Calculated properties

PBEsol predicts that C2GePb3 [P63mc] has a volume of the unit cell of 268.9 Å³, a number of atoms in the cell of 12 and a volume per atom of 22.41 Å³.
PBEsol predicts that AlFe2Sc2 [Immm] has a volume of the unit cell (Z = 2) of 156.0 Å³.
r2SCAN predicts that Ca3SeSi [P3m1] has a volume of the unit cell (5 atoms) of 143.4 Å³.
PBEsol predicts that rock-salt CsH [Fm-3m] has a volume of the unit cell (Z = 4) of 245.3 Å³ and a volume per atom of 30.66 Å³.
PET-MAD-S 1.6 (machine-learned potential) predicts that rock-salt AgCl [Fm-3m] has a volume of the unit cell (8 atoms) of 171.6 Å³.
r2SCAN+rVV10 predicts that lead metagermanate [R32] has a volume of the unit cell (hexagonal axes) of 383.0 Å³ and a number of atoms in the cell of 30.
r2SCAN predicts that NbSi2Zr [P21/m] has a volume of the unit cell of 131.6 Å³, a number of atoms in the cell of 8 and a volume per atom of 16.45 Å³.
r2SCAN gives CePt8 [R-3m] a volume of the unit cell (hexagonal axes) of 494.1 Å³, a number of atoms in the cell of 27 and a volume per atom of 18.30 Å³.
r2SCAN predicts that HfTeH2 [R3m] has a volume of the unit cell (hexagonal axes) of 166.0 Å³, a number of formula units Z of 3 and a volume per atom of 13.83 Å³.
PBE gives K2P2Pd [Cmcm] a volume of the unit cell (Z = 4) of 544.2 Å³ and a volume per atom of 27.21 Å³.
PBEsol predicts that wolframite indium tantalate [P2/c] has a volume of the unit cell (12 atoms) of 145.3 Å³.
SevenNet-l3i5 (machine-learned potential) predicts that Fe2PtW [I-4m2] has a volume of the unit cell (8 atoms) of 108.7 Å³ and a volume per atom of 13.58 Å³.
MACE-MPA-0 (machine-learned potential) gives Al5Ni [C2/m] a volume of the unit cell (12 atoms) of 177.3 Å³ and a volume per atom of 14.78 Å³.
optPBE-vdW predicts that ordered SrLiSi0.5Ge0.5 [P4mm] has a volume of the unit cell (6 atoms) of 148.0 Å³.
LDA gives GeO4Sn [Cmmm] a volume of the unit cell of 126.2 Å³, a number of formula units Z of 2 and a volume per atom of 10.52 Å³.
r2SCAN predicts that Ag7In2Mg2 [Imm2] has a volume of the unit cell (Z = 2) of 419.5 Å³.